DFT results

r2SCAN gives NiBi2 (space group C2/m) (at 1.5 GPa) a lowest optical phonon at the zone centre (negative if imaginary) of 54.68 cm⁻¹.
MACE-MPA-0 (machine-learned potential) predicts that ordered Cd0.5Hg0.5Te (space group Pmm2, no. 25) has a lowest optical phonon at the zone centre (negative if imaginary) of 21.41 cm⁻¹.
PBEsol gives Bi2CaCdCs2 (space group P-4m2, no. 115) a lowest optical phonon at the zone centre (negative if imaginary) of 41.71 cm⁻¹, a mean lattice thermal conductivity at 300 K of 1.023 W/(m K), a lattice thermal conductivity across the c axis at 300 K of 1.273 W/(m K), a lattice thermal conductivity along the c axis at 300 K of 0.524 W/(m K) and a mean lattice thermal conductivity at 300 K with a single isotope of each element of 1.028 W/(m K).
PBEsol predicts that Ba4Cu (space group Pm-3m, no. 221) has a lowest optical phonon at the zone centre (negative if imaginary) of 40.21 cm⁻¹.
PBEsol gives Cd3Cl4HgTl4 (space group I-42m, no. 121) (+1.2% biaxial strain in the (001) plane) a lowest optical phonon at the zone centre (negative if imaginary) of 10.91 cm⁻¹.
PET-OMat-S (machine-learned potential) gives Sr2NiAuN (space group P4/mmm) a lowest optical phonon at the zone centre (negative if imaginary) of 26.73 cm⁻¹.
PBEsol predicts that Heusler InMgNi2 has a lowest optical phonon at the zone centre (negative if imaginary) of 137.6 cm⁻¹.
HSE06 predicts that B4Nb (space group Immm, no. 71) has a lowest optical phonon at the zone centre (negative if imaginary) of 315.1 cm⁻¹.
r2SCAN gives BCuHg2S4 (space group I-4, no. 82) (+1.5% uniaxial strain along [100]) a lowest optical phonon at the zone centre (negative if imaginary) of 34.10 cm⁻¹.
PBEsol predicts that BaYCuS3 (space group Cmcm) (+1.12% shear strain between [001] and [010]) has a lowest optical phonon at the zone centre (negative if imaginary) of 61.78 cm⁻¹.
rev-vdW-DF2 gives H4LiNS4W (space group I-4, no. 82) a lowest optical phonon at the zone centre (negative if imaginary) of -196.8 cm⁻¹.
SevenNet-0+D3(BJ) (machine-learned potential) predicts that Al3Ga3InP4Sb3 (space group Cm, no. 8) (+3% biaxial strain in the (001) plane) has a lowest optical phonon at the zone centre (negative if imaginary) of 37.63 cm⁻¹.
SevenNet-l3i5 (machine-learned potential) gives Ir5Ti (space group F-43m, no. 216) a lowest optical phonon at the zone centre (negative if imaginary) of -127.6 cm⁻¹.
PBEsol gives PdTe4Y5 (space group I4/m, no. 87) a lowest optical phonon at the zone centre (negative if imaginary) of 49.37 cm⁻¹.
PBEsol predicts that ordered Ga0.5Al0.5N (space group R-3m, no. 166) (at 4.5 GPa) has a lowest optical phonon at the zone centre (negative if imaginary) of 205.1 cm⁻¹.
PBEsol predicts that HNaO4Se (space group I-4, no. 82) has a lowest optical phonon at the zone centre (negative if imaginary) of -1111 cm⁻¹.